DFT results

* cubic ordered Cd0.75Zn0.25Se in No. 215: r²SCAN+rVV10 and r²SCAN largest longitudinal e 0.22 C/m², largest longitudinal d 4.3 pC/N, largest shear d 7.5 pC/N, size of hydrostatic d 0.0 pC/N, largest longitudinal g 49.0 mV m/N, largest thickness coupling k2 0.6 %
* tetragonal FK5La4O16Si4 in No. 82: r2SCAN largest longitudinal e 0.04 C/m², largest longitudinal d 0.7 pC/N, largest shear d 5.0 pC/N, size of hydrostatic d 0.0 pC/N, largest longitudinal g 6.8 mV m/N, largest thickness coupling k2 0.0 %